Calculated properties

At the DFT-HSE06 level, the Al 2p3/2 photoelectron line of CuPt-ordered GaAlAs$_{2}$ shows a core-level-to-VBM binding energy difference of 72.83 eV.
According to r2SCAN+U, the Cr 2p3/2 photoelectron line of orthorhombic perovskite ScCrO$_{3}$ has a core-level-to-VBM binding energy difference of 577.26 eV.
At the DFT-r2SCAN level, the Ag 3d photoelectron line of chalcopyrite AgGaS$_{2}$ (reference: silver, in space group 225) shows a core-level-to-VBM binding energy difference of 367.26 eV, a binding energy shift ΔE$_{B}$ of -1.04 eV, an initial-state core-level shift of -2.02 eV and a BE shift due to core-hole screening of 0.98 eV.
According to DFT-r2SCAN, the O 1s photoelectron line of SrSnO$_{3}$ (space group Imma) (reference: IrO2, in space group 136) has a core-level-to-VBM binding energy difference of 527.95 eV, a binding energy shift ΔE$_{B}$ of -2.05 eV, an initial-state core-level shift of -3.72 eV and a BE shift due to core-hole screening of 1.67 eV.
At the DFT-r2SCAN level, the Sr 3d photoelectron line of SrAg$_{2}$P$_{4}$O$_{12}$ (space group P4/nbm) (reference: strontium, in space group 225) shows a core-level-to-VBM binding energy difference of 132.48 eV, a binding energy shift ΔE$_{B}$ of -1.72 eV, an initial-state core-level shift of -4.06 eV and a BE shift due to core-hole screening of 2.33 eV.
At the DFT-HSE06 level, the O 1s photoelectron line of β-Ca$_{2}$SiO$_{4}$ (space group P2$_{1}$/c) shows a core-level-to-VBM binding energy difference of 527.02 eV.
According to DFT-HSE06, the Cu 2p3/2 photoelectron line of Cu$_{2}$CdGeSe$_{2}$S$_{2}$ (space group C2) has a core-level-to-VBM binding energy difference of 929.55 eV.
At the DFT-HSE06 level, the K 2p3/2 photoelectron line of KHoBeF$_{6}$ (space group P2$_{1}$/m) shows a core-level-to-VBM binding energy difference of 287.56 eV.
At the DFT-r2SCAN level, the Sn 3d photoelectron line of Ruddlesden-Popper Sr$_{2}$SnO$_{4}$ (space group I4/mmm) (reference: white tin, in space group 141) shows a core-level-to-VBM binding energy difference of 484.17 eV, a binding energy shift ΔE$_{B}$ of -0.73 eV, an initial-state core-level shift of -2.59 eV and a BE shift due to core-hole screening of 1.85 eV.
At the DFT-HSE06 level, the Ga 2p3/2 photoelectron line of chalcopyrite AgGaSe$_{2}$ shows a core-level-to-VBM binding energy difference of 1113.97 eV.
At the DFT-HSE06 level, the O 1s photoelectron line of Ba$_{4}$ZrTi$_{3}$O$_{12}$ (space group I4mm) shows a core-level-to-VBM binding energy difference of 526.30 eV.
At the DFT-HSE06 level, the V 2p3/2 photoelectron line of TaVO$_{5}$ (space group Pnma) shows a core-level-to-VBM binding energy difference of 514.33 eV.